Computed values

PBEsol predicts that KFeZr<sub>2</sub>O<sub>6</sub> [P4/mmm] has a volume of the unit cell (10 atoms) of 134.4 Å³.
mBEEF predicts that HfAgGa [P-6m2] has a volume of the conventional unit cell (3 atoms) of 52.15 Å³.
PBE+D3(BJ) predicts that Sn<sub>3</sub>GeSe<sub>8</sub> [C2/m] has a cell volume of 592.2 Å³ and a number of formula units Z of 2.
r²SCAN gives CaTh(PO4)2 [I-4m2] a unit cell volume (Z = 2) of 306.7 Å³.
r²SCAN predicts that KBaTlGe [F-43m] has a volume of the conventional unit cell (Z = 4) of 542.6 Å³.
r²SCAN predicts that Ho<sub>14</sub>Si<sub>3</sub>As<sub>13</sub> [P-3m1] has a unit cell volume (Z = 2) of 1405 Å³.
MACE-MPA-0 (machine-learned potential) gives BaFe<sub>2</sub>S<sub>3</sub> [Cmcm] a unit cell volume (Z = 4) of 490.7 Å³.
HSE06 gives Ni<sub>3</sub>Ga<sub>2</sub>Zn [P-3m1] a volume of the conventional unit cell (6 atoms) of 71.63 Å³.
BEEF-vdW gives Pd2Al [P63/mmc] a unit cell volume (Z = 2) of 90.66 Å³.
r2SCAN+rVV10 gives CuSbI [R-3m] a unit cell volume (hexagonal axes, 18 atoms) of 533.5 Å³.
vdW-DF-cx gives GeBi2Te4 [R-3m] a unit cell volume (hexagonal axes, Z = 3) of 682.6 Å³.
HSE06 predicts that Sc<sub>3</sub>MoO<sub>6</sub> [R-3] has a unit cell volume (hexagonal axes, 60 atoms) of 715.8 Å³.